Simulation summary

At the r2SCAN level, YbNiIn4 (space group Cmcm) shows a second-order elastic constant C11 of 115 GPa, a second-order elastic constant C12 of 35.5 GPa, a second-order elastic constant C13 of 57.0 GPa, a second-order elastic constant C22 of 120 GPa, a second-order elastic constant C23 of 51.0 GPa and a second-order elastic constant C33 of 84.5 GPa.